trigonal FNa$_2$ (space group No. 164) by DFT (PBE) -> cell volume (3 atoms) 60.54 Å³
trigonal GeSe$_6$Sn$_2$ (space group No. 162) by PET-OMAD-S+D3(BJ) (machine-learned potential) (remark: doubtful: it relaxed to a cell whose proportions differ from the given one's by over 8%) -> volume of the unit cell 202.2 Å³, number of atoms in the cell 9
tetragonal Os$_5$Ta$_3$ (space group No. 123) by DFT (PBE) -> unit cell volume 125.8 Å³, number of formula units Z 1
monoclinic AsGa$_2$InNP (space group No. 8) by DFT (PBEsol) -> cell volume (Z = 2) 231.5 Å³
Na3La2ScSe6 (space group C2/m) by r²SCAN+rVV10 -> volume of the unit cell 631.0 Å³, number of formula units Z 2, volume per atom 26.29 Å³
Hf6Zr3O (space group Cmc21) by r2SCAN meta-GGA -> unit cell volume (40 atoms) 827.6 Å³
rhombohedral BCl$_7$S (space group No. 160) by r²SCAN+rVV10 -> conventional cell volume (hexagonal axes, Z = 3) 731.2 Å³, volume per atom 27.08 Å³
rhombohedral Al$_2$In$_3$PSb$_4$ (space group No. 160) by PET-MAD-S 1.6 (machine-learned potential) -> unit-cell volume (hexagonal axes) 922.1 Å³, number of formula units Z 3
monoclinic Br$_3$IO$_4$Sc$_4$ (space group No. 8) by r²SCAN+D3(BJ) -> conventional cell volume 492.6 Å³, number of formula units Z 2
XeO2F2 (space group Fmm2) by r²SCAN+D4 -> conventional cell volume (20 atoms) 322.2 Å³, volume per atom 16.11 Å³
trigonal Ba$_2$H$_2$S (space group No. 164) by AM05 -> unit cell volume (5 atoms) 127.1 Å³, volume per atom 25.41 Å³
tetragonal Mg$_2$Se$_4$Si (space group No. 121) by r2SCAN meta-GGA -> cell volume (14 atoms) 378.8 Å³
orthorhombic KS$_3$Tl (space group No. 36) by r²SCAN+rVV10 -> cell volume V 525.8 Å³, number of formula units Z 4
cubic Hf$_3$MgN$_4$ (space group No. 221) by r2SCAN meta-GGA -> unit cell volume (8 atoms) 89.44 Å³
hexagonal AsC$_2$GeZr$_4$ (space group No. 187) by r2SCAN meta-GGA -> conventional cell volume (8 atoms) 132.3 Å³, volume per atom 16.54 Å³
hexagonal Ba$_2$Br$_3$Hf$_2$P$_3$ (space group No. 187) by DFT (PBEsol) -> cell volume V 263.4 Å³, number of atoms in the cell 10, volume per atom 26.34 Å³